Task: estimate the DFT (r2SCAN) result for HfTaCoSi2 in I-4m2.
Answer: net spin moment 0.42 μB/atom

Task: estimate the DFT (r2SCAN) result for MgNi2Pd5 in P4/mmm.
Answer: net spin moment 0.37 μB/atom

Q: What does rev-vdW-DF2 give for Sc3Hf2N4 in P-3m1?
A: The net spin moment is 0.00 μB/atom.

Task: estimate the DFT (r2SCAN) result for CrTiVSe4 in Cm.
Answer: net spin moment 0.00 μB/atom

Q: What does r²SCAN+rVV10 give for ullmannite-type NiSbSe?
A: The net spin moment is 0.00 μB/atom.

Q: What does DFT (r2SCAN) give for Ni4AuIn in F-43m?
A: The net spin moment is 0.26 μB/atom.

Q: What does r²SCAN+rVV10 give for Cs3LaCe2Te6 in C2/m?
A: The net spin moment is 0.00 μB/atom.

Q: What does r²SCAN+rVV10 give for Cs3Np3SnSe8 in R-3m?
A: The net spin moment is 0.72 μB/atom.